Simulation summary

* C15H12BrFN2O4 (P1): r²SCAN+rVV10 energy above hull 450 meV/atom, cohesive energy 4.90 eV/atom, density 1.80 g/cm³
* cubic TiW(100) [bcc (100)] deposited on cubic BAs(100), coincidence cell 2: r²SCAN+rVV10 (remark: this method failed a lab check: work of separation) work of separation 3.74 J/m²
* KOsOCl4 (C2/m), +1.6% uniaxial strain along [010], other dimensions held: rev-vdW-DF2 density of states within about 0.2 eV of the Fermi level 0.657 states/eV per atom, spin polarisation near the Fermi level -50.80 %, largest spin moment on one atom 0.567 μB, energy relative to the unstrained cell 3.658 meV/atom, uniaxial stress, positive in tension 3.519 GPa
* C4H4TlI3N2 (P-1): PET-MAD-S 1.6+D3(BJ) (machine-learned potential) bulk modulus 8 GPa
* 1T-platinum(IV) selenide, uniaxially strained by +1% along [11-20]: rVV10 lowest optical phonon at the zone centre (negative if imaginary) 148.0 cm⁻¹
* ScAgS2 (R-3m): r²SCAN+D3(BJ) mean electron effective mass 0.42 m_e
* PdAlF6 (P-1): DFT (r2SCAN) hole mass (at 5° from [1−11]) 10 m_e
* ordered Ta0.5Nb0.5As2 (Cm), uniaxially strained by +3% along [001]: DFT-PBEsol energy relative to the unstrained cell 11.79 meV/atom, uniaxial stress, positive in tension 7.004 GPa
* ScCu5 (F-43m): HISS lowest optical phonon at the zone centre (negative if imaginary) 87.20 cm⁻¹
* ScHf3N4 (Pm-3m): DFT (r2SCAN) absorption of a small sphere in water (400 to 700 nm) 66 μm²/μm³, absorption of a small sphere in water (700 to 1350 nm) 0.72 μm²/μm³
* Fe2NiZn (P4mm): DFT (r2SCAN) calculated band gap 0.0 eV
* ordered W0.25Mo0.75Se2 (P-6m2): r²SCAN + spin-orbit coupling (remark: The undoped crystal's own electrons and holes change the coefficient by 10 μV/K or more up to 10¹⁸ per cm³ at 900 K, and the second set's often at heavier doping and lower temperature too. Those values hang on the gap, and on giving electrons and holes the same relaxation time. r2SCAN usually makes a gap too narrow) undoped Seebeck coefficient (a, 600 K) -59 μV/K, undoped Seebeck coefficient (a, 900 K) -17 μV/K